First-principles data

Formula & Space group & Theory & Result \\
\hline
Sn$_{2}$GeBr$_{6}$ & C2/m & r2SCAN+rVV10 & conventional cell volume 529.4 Å³; number of atoms in the cell 18; volume per atom 29.41 Å³ \\
β-quartz GeO2 & P6222 & PET-MAD-S 1.6+D3(BJ) (machine-learned potential) & volume of the conventional unit cell (9 atoms) 146.7 Å³ \\
Sr$_{2}$BiH$_{2}$ & I4/mmm & r2SCAN & conventional cell volume 235.2 Å³; number of formula units Z 2 \\
LaRuSi$_{2}$ & Cmcm & r2SCAN & unit cell volume 310.6 Å³; number of atoms in the cell 16 \\
Ca2NiAu & Pmma & r2SCAN & unit cell volume 190.2 Å³; number of formula units Z 2 \\
Eu$_{2}$H$_{3}$F & P-3m1 & SevenNet-l3i5 (machine-learned potential) & volume of the conventional unit cell 79.91 Å³; number of formula units Z 1 \\
RbY$_{2}$InS$_{4}$ & P-6m2 & r2SCAN & volume of the unit cell (Z = 1) 212.4 Å³ \\
RbCrF5 & Pmc21 & r2SCAN+U & cell volume 430.4 Å³; number of atoms in the cell 28 \\
CaInI$_{3}$ & Cmcm & r2SCAN & unit cell volume 804.7 Å³; number of formula units Z 4 \\
CmB6 & Pm-3m & r2SCAN & unit cell volume 69.37 Å³; number of atoms in the cell 7; volume per atom 9.910 Å³ \\
GeMg$_{4}$O$_{5}$ & I4/mmm & PBEsol & cell volume V 205.1 Å³; number of formula units Z 2; volume per atom 10.25 Å³ \\
TaAuAl & P-62m & SevenNet-0 (machine-learned potential) & cell volume (Z = 3) 152.3 Å³ \\
Ti$_{2}$V$_{3}$Ni & R-3m & r2SCAN & volume of the conventional unit cell (hexagonal axes, 18 atoms) 253.4 Å³ \\
CuAuTe$_{2}$ & P3m1 & optB88-vdW & cell volume V (Z = 1) 115.3 Å³ \\
coccinite (mercuric iodide) & - & HSE06+D3 & unit cell volume 231.4 Å³; number of formula units Z 2 \\
trigonal barium disilicide & P-3m1 & mBEEF & cell volume (Z = 1) 76.14 Å³; volume per atom 25.38 Å³ \\
CdZnW$_{2}$O$_{8}$ & P2 & PBEsol & volume of the unit cell (12 atoms) 140.9 Å³ \\
In$_{3}$AlGa$_{2}$P$_{6}$ & P31m & PBE & conventional cell volume 282.8 Å³; number of formula units Z 1 \\
CdHg$_{2}$Zn$_{2}$Te$_{5}$ & R3m & Stillinger-Weber (force field) & conventional cell volume (hexagonal axes) 943.8 Å³; number of formula units Z 3; volume per atom 31.46 Å³ \\
Sr$_{2}$KTl$_{3}$O$_{4}$ & Cm & r2SCAN+D3(BJ) & volume of the conventional unit cell (20 atoms) 412.5 Å³ \\
In$_{5}$As$_{2}$Sb$_{3}$ & I-4m2 & PBE & unit cell volume 673.4 Å³; number of formula units Z 2 \\
MnCo$_{3}$Ga$_{4}$ & I4/mmm & r2SCAN & unit-cell volume 197.0 Å³; number of atoms in the cell 16; volume per atom 12.31 Å³ \\
Mg$_{2}$LiAg & Fm-3m & BLYP & volume of the conventional unit cell 303.8 Å³; number of atoms in the cell 16; volume per atom 18.99 Å³ \\
ordered PbSe$_{0.6}$Te$_{0.4}$ & Immm & WC & cell volume V 618.7 Å³; number of atoms in the cell 20; volume per atom 30.93 Å³ \\
Sn3NbGa2N2 & P3m1 & PBEsol & unit cell volume 148.6 Å³; number of formula units Z 1; volume per atom 18.57 Å³ \\
NaMnAsO$_{4}$ & I-4 & r2SCAN & volume of the conventional unit cell (14 atoms) 219.9 Å³ \\
Al$_{2}$B$_{3}$P$_{4}$Sb & R3m & r2SCAN & volume of the unit cell (hexagonal axes, 30 atoms) 493.7 Å³ \\
strontium zirconate & R-3 & HSE06 & cell volume (hexagonal axes, 30 atoms) 449.0 Å³ \\
Pd$_{3}$Fe$_{2}$Ge$_{4}$O$_{14}$ & P321 & PBE+U & volume of the conventional unit cell (23 atoms) 283.8 Å³ \\
21R-silicon carbide & R3m & PET-MAD-S 1.6+D3(BJ) (machine-learned potential) & volume of the conventional unit cell (hexagonal axes, Z = 21) 430.0 Å³ \\
Cs$_{2}$MgGe & Cmcm & HSE06 & unit cell volume (16 atoms) 692.4 Å³ \\
NaCl-type zinc telluride & - & LDA & volume of the conventional unit cell (8 atoms) 178.5 Å³; volume per atom 22.31 Å³ \\